First-principles data

At the r2SCAN level, FeCoPt2 [I4/mmm] shows a bare Drude plasma energy of 6.41 eV, a solar absorptivity of the opaque material of 36 %, a visible light transmittance of a 10 nm film of 13 %, a hyperbolic bandwidth of 0.00 eV and a ⟨ε2^inter⟩ (800–2500 nm) of 21.
According to r2SCAN, Mg4AgAu [C2/m] has a bare Drude plasma energy of 7.00 eV, a minimum unscreened plasma energy over polarizations of 6.08 eV, a lowest plasmon energy ħω_pl of 9.76 eV, a −Re(ε)/Im(ε) at a wavelength of 633 nm of 0.94, a solar absorptivity of the opaque material of 22 % and a visible light transmittance of a 10 nm film of 18 %.